r2SCAN with spin–orbit coupling gives Bi1 Cu1 Se2 in Pnma (remark: The undoped crystal's own electrons and holes change the coefficient by 10 μV/K or more up to 10¹⁹ per cm³ at 600 K and up to 10²⁰ at 900 K, and the second set's often at heavier doping and lower temperature too. Those values, of which some even have their sign reversed, hang on the gap, and on giving electrons and holes the same relaxation time. r2SCAN usually makes a gap too narrow) a undoped Seebeck coefficient (c, 300 K) of -473 μV/K, a undoped Seebeck coefficient (c, 600 K) of -241 μV/K and a undoped Seebeck coefficient (c, 900 K) of -136 μV/K.